When MgSbS$_2$Br (No. 12) is calculated with r2SCAN, the electron effective mass for density of states calculations is 1.30 m_0, the lightest principal electron mass is 0.21 m_0, the largest principal value of the conduction-band effective mass tensor is 5.36 m_0, the CB to CB+1 separation ΔE at the CBM k-point is 0.88 eV, the m*$_{DOS}$,h is 3.01 m_0 and the hole effective mass in the lightest direction is 1.76 m_0. When Ni$_2$InSbO$_6$ (No. 146) is calculated with r2SCAN+U, the electron effective mass for density of states calculations is 0.29 m_0, the smallest vertical gap to the next band up among states near the conduction band edge is 2.14 eV, the lightest principal electron mass is 0.30 m_0, the largest principal value of the conduction-band effective mass tensor is 0.31 m_0, the CB to CB+1 separation ΔE at the CBM k-point is 2.56 eV and the m*$_{DOS}$,h is 13.70 m_0. When Ag$_2$PtBr$_6$ (No. 147) is calculated with r2SCAN+rVV10, the electron effective mass for density of states calculations is 4.90 m_0, the lightest principal electron mass is 1.45 m_0, the largest principal value of the conduction-band effective mass tensor is 2.99 m_0, the CB to CB+1 separation ΔE at the CBM k-point is 0.29 eV, the m*$_{DOS}$,h is 5.88 m_0 and the hole effective mass in the lightest direction is 2.18 m_0. We ran r2SCAN+rVV10 on NaPbOCl (No. 129) and found that its electron effective mass for density of states calculations is 0.54 m_0, its lightest principal electron mass is 0.42 m_0, its largest principal value of the conduction-band effective mass tensor is 1.19 m_0, its CB to CB+1 separation ΔE at the CBM k-point is 0.38 eV, its m*$_{DOS}$,h is 6.93 m_0 and its hole effective mass in the lightest direction is 6.60 m_0. We ran r2SCAN on CsLiMnS$_2$ (No. 119) and found that its electron effective mass for density of states calculations is 3.57 m_0, its lightest principal electron mass is 1.41 m_0, its largest principal value of the conduction-band effective mass tensor is 7.04 m_0, its CB to CB+1 separation ΔE at the CBM k-point is 0.24 eV, its m*$_{DOS}$,h is 1.28 m_0 and its hole effective mass in the lightest direction is 1.27 m_0.